Calculations on SrCu3Sn4O12 (Im-3) with hybrid DFT (HSE06) yield a four-phonon scattering fraction for heat-carrying phonons at 300 K (BTE, HSE06) of 5.3 %.